Computed values

At the DFT (r2SCAN) level, Co₆Mg₃Al₂Si (#71) shows a volume of the unit cell (Z = 2) of 282.9 Å³.
At the GFN1-xTB (tight binding) level, Sn2GeSi7 (Cm) shows a volume of the unit cell of 476.1 Å³ and a number of formula units Z of 2.
At the DFT (r2SCAN) level, IGZO (#8) shows a volume of the unit cell (Z = 2) of 164.1 Å³.
At the MACE-MPA-0 (machine-learned potential) level, hexagonal diamond silicon (#194) shows a volume of the unit cell of 82.25 Å³ and a number of atoms in the cell of 4.
At the DFT-PBEsol level, Ti2Ni2Sn (P42/mnm) shows a volume of the unit cell of 288.6 Å³, a number of atoms in the cell of 20 and a volume per atom of 14.43 Å³.
According to DFT (r2SCAN), Pb₆Se₃TeS₂ (#12) has a volume of the unit cell (24 atoms) of 706.3 Å³ and a volume per atom of 29.43 Å³.
At the DFT-PBEsol level, BaSr3Cd2Sb4 (Cm) shows a volume of the unit cell of 678.2 Å³ and a number of atoms in the cell of 20.
According to DFT (r2SCAN), Hf₂Zn₂In (#127) has a volume of the unit cell (Z = 2) of 185.1 Å³ and a volume per atom of 18.51 Å³.
At the DFT-PBEsol level, Zn₂GeVAs₄ (#121) (remark: not the ground state) shows a volume of the unit cell of 354.1 Å³ and a number of atoms in the cell of 16.
At the PET-OMAD-S (machine-learned potential) level, Mg₂Nb₂O₇ (#12) shows a volume of the unit cell (Z = 2) of 296.8 Å³.
According to BEEF-vdW, SrCo₂Ge₂ (#139) has a volume of the unit cell (10 atoms) of 179.5 Å³.
At the DFT (r2SCAN) level, TiWB₂ (#38) shows a volume of the unit cell (Z = 2) of 81.92 Å³.
According to DFT (r2SCAN), AlGa₂PSb₂ (#8) has a volume of the unit cell (12 atoms) of 313.6 Å³.
At the DFT-PBEsol level, NaGeBr3 (R3c) shows a volume of the unit cell (hexagonal axes, Z = 6) of 894.9 Å³ and a volume per atom of 29.83 Å³.
At the DFT (r2SCAN) level, Tb15PdP14 (I4/m) shows a volume of the unit cell of 1390 Å³ and a number of formula units Z of 2.
At the BEEF-vdW level, Rb₂SbSeCl₅ (#107) shows a volume of the unit cell of 590.1 Å³ and a number of atoms in the cell of 18.
At the DFT (LDA) level, SrTe2 (I4/mcm) shows a volume of the unit cell of 386.3 Å³ and a number of formula units Z of 4.
At the DFT (r2SCAN) level, SrSiN₂ (#19) shows a volume of the unit cell (16 atoms) of 214.1 Å³ and a volume per atom of 13.38 Å³.
At the DFT (r2SCAN) level, SrAu₂Sn₂ (#129) shows a volume of the unit cell (Z = 2) of 252.1 Å³ and a volume per atom of 25.21 Å³.
According to AM05, ZrPdSi (#216) has a volume of the unit cell (12 atoms) of 219.3 Å³ and a volume per atom of 18.27 Å³.
According to SevenNet-l3i5 (machine-learned potential), FeIr₂Pd (#166) has a volume of the unit cell (hexagonal axes) of 167.7 Å³, a number of atoms in the cell of 12 and a volume per atom of 13.98 Å³.
At the HSEsol level, AlSiTe3 (P-31m) shows a volume of the unit cell of 289.0 Å³, a number of atoms in the cell of 10 and a volume per atom of 28.90 Å³.
At the DFT-PBEsol level, KAgSe (#129) shows a volume of the unit cell of 150.8 Å³ and a number of atoms in the cell of 6.
At the hybrid DFT (HSE06) level, FeCo2PtNi4 (Pmmm) shows a volume of the unit cell of 97.17 Å³ and a number of formula units Z of 1.
According to PBEsol+U, AuAlS2 (I-42d) has a volume of the unit cell (16 atoms) of 326.4 Å³.
According to DFT-PBEsol, In3AlAs3Sb (R3m) has a volume of the unit cell (hexagonal axes) of 680.3 Å³ and a number of formula units Z of 3.
At the r²SCAN+rVV10 level, Li2Ti3Fe2Co2Ge3 (Imm2) shows a volume of the unit cell (Z = 2) of 286.3 Å³.
According to DFT (r2SCAN), anatase-type zirconia has a volume of the unit cell (Z = 4) of 172.3 Å³.
According to DFT (r2SCAN), Hg₂AsF₆ (#65) has a volume of the unit cell of 378.7 Å³, a number of atoms in the cell of 18 and a volume per atom of 21.04 Å³.
According to DFT-PBEsol, IrCuAl₂ (#156) has a volume of the unit cell (4 atoms) of 56.35 Å³.
At the DFT (r2SCAN) level, CaHgO₂ (#166) shows a volume of the unit cell (hexagonal axes) of 206.9 Å³ and a number of atoms in the cell of 12.
At the PET-OMAD-S (machine-learned potential) level, PbBi₂SnO₆ (#155) shows a volume of the unit cell (hexagonal axes, Z = 3) of 497.0 Å³.